Simulation summary

Within r2SCAN+rVV10, ordered Sc₀.₅In₀.₂₅Al₀.₂₅N [R3̄m] (remark: doubtful: it includes the strain energy of another functional's geometry) is found to have a formation energy of -1.44 eV atom⁻¹.
Within r²SCAN, CsClF4 [I4/mcm] is found to have a DOS effective mass m_d* of the conduction band of 2.1 m_0, an effective density of states for electrons at T = 300 K of 7.4e+19 cm⁻³, a gap to the next-higher conduction band of 0.16 eV, a valence-band hole effective mass of 14 m_0, a hole density-of-states effective mass of 19 m_0 and an effective valence band density of states (300 K) of 2.1e+21 cm⁻³.
Within r2SCAN+rVV10, C₁₀H₈N₂O₆V₂Zn [P1̄] is found to have a V_zz at the Zn nucleus of -4.09 ×10²¹ V/m², an EFG asymmetry (Zn) of 0.84, a magnitude of the Zn quadrupole coupling constant of 12.1 MHz and a maximum zinc nuclear quadrupole resonance (NQR) frequency of 3.28 MHz.
Within r²SCAN, titanium-site tungsten (WTi) in AlTiLaGe₂ [I4̄m2] (site fraction 1/5) is found to have a DOS within ~0.4 eV of E_F of 0.691 states/eV per atom.
Within r²SCAN, Rh₄Nd₃Ge₁₃ [Pm3̄n] is found to have an orbital-resolved DOS at E_F for Nd 5d (eV⁻¹ per Nd atom) of 0.29, an orbital-resolved DOS at E_F for Rh 4d (eV⁻¹ per Rh atom) of 0.22, an orbital-resolved DOS at E_F for Ge 4s (eV⁻¹ per Ge atom) of 0.046 and an orbital-resolved DOS at E_F for Ge 4p (eV⁻¹ per Ge atom) of 0.24.
Hg₂AgAcF₈ [I4̄m2] was studied in r2SCAN shifted to the HSE06 gap, where its n_⊥c (λ = 589 nm) equals 1.70 and its refractive index at 589 nm for light polarized along c equals 1.69.
Within r2SCAN+U, spinel Rh₂MnO₄ is found to have a rigidity modulus of 50.6 GPa, a Young's modulus of 139 GPa, a Poisson's ratio of 0.38, a calculated density of 6.70 g/cm³, a bulk modulus of 189 GPa and an elastic anisotropy (universal index) of 0.21.
Bi₂SnHg [Fm3̄m] was studied in GGA-PBEsol, where its DOS within ~0.2 eV of E_F equals 0.643 states/eV per atom and its Fermi-surface average of v_F equals 8.363 10⁵ m/s.